crystal	symmetry	case	method	result
monoclinic CrCl3	-	at 600 K	r²SCAN+U+rVV10	50% quantile of the κL-weighted phonon frequency distribution 64 cm^-1; 90% quantile of the κL-weighted phonon frequency distribution 157 cm^-1
Mg3FeSi2O8	Pmc21, #26	at 300 K	r²SCAN+U	50% quantile of the κL-weighted phonon frequency distribution 90 cm^-1; 90% quantile of the κL-weighted phonon frequency distribution 197 cm^-1
bazirite (BaZrSi3O9)	-	at 300 K	r2SCAN meta-GGA	50% quantile of the κL-weighted phonon frequency distribution 52 cm^-1; 90% quantile of the κL-weighted phonon frequency distribution 302 cm^-1
Ba4OI6	P63mc	at 300 K	r²SCAN+rVV10	50% quantile of the κL-weighted phonon frequency distribution 20 cm^-1; 90% quantile of the κL-weighted phonon frequency distribution 79 cm^-1
cubic Ti2C	-	at 600 K	r2SCAN meta-GGA	50% quantile of the κL-weighted phonon frequency distribution 118 cm^-1; 90% quantile of the κL-weighted phonon frequency distribution 205 cm^-1
BaB2S4	P21/c, #14	at 600 K	r2SCAN meta-GGA	50% quantile of the κL-weighted phonon frequency distribution 42 cm^-1; 90% quantile of the κL-weighted phonon frequency distribution 303 cm^-1
rhombohedral SrUO4	-	at 300 K	r2SCAN meta-GGA	50% quantile of the κL-weighted phonon frequency distribution 76 cm^-1; 90% quantile of the κL-weighted phonon frequency distribution 333 cm^-1
Ti2Pd3	Cmcm	at 600 K	r2SCAN meta-GGA	50% quantile of the κL-weighted phonon frequency distribution 58 cm^-1; 90% quantile of the κL-weighted phonon frequency distribution 211 cm^-1
Sm3MnGaS7	P63, #173	at 300 K	r2SCAN meta-GGA	50% quantile of the κL-weighted phonon frequency distribution 35 cm^-1; 90% quantile of the κL-weighted phonon frequency distribution 74 cm^-1
SrB12H12	P31c, #159	at 600 K	r2SCAN meta-GGA	50% quantile of the κL-weighted phonon frequency distribution 51 cm^-1
Eu4OBr6	P63mc	at 300 K	r²SCAN+rVV10	50% quantile of the κL-weighted phonon frequency distribution 25 cm^-1; 90% quantile of the κL-weighted phonon frequency distribution 94 cm^-1
Ba3Ru2O9	R-3c, #167	at 300 K	r2SCAN meta-GGA	50% quantile of the κL-weighted phonon frequency distribution 41 cm^-1; 90% quantile of the κL-weighted phonon frequency distribution 128 cm^-1
SrTiSi2O7	Cmcm, #63	at 600 K	r2SCAN meta-GGA	50% quantile of the κL-weighted phonon frequency distribution 111 cm^-1; 90% quantile of the κL-weighted phonon frequency distribution 498 cm^-1
PtS2	P63mc, #186	at 600 K	r²SCAN+rVV10	50% quantile of the κL-weighted phonon frequency distribution 82 cm^-1; 90% quantile of the κL-weighted phonon frequency distribution 128 cm^-1
CrAsTe	Pca21	at 300 K	r2SCAN meta-GGA	50% quantile of the κL-weighted phonon frequency distribution 60 cm^-1; 90% quantile of the κL-weighted phonon frequency distribution 89 cm^-1
IrP2	P21/c, #14	at 300 K	r2SCAN meta-GGA	50% quantile of the κL-weighted phonon frequency distribution 83 cm^-1; 90% quantile of the κL-weighted phonon frequency distribution 135 cm^-1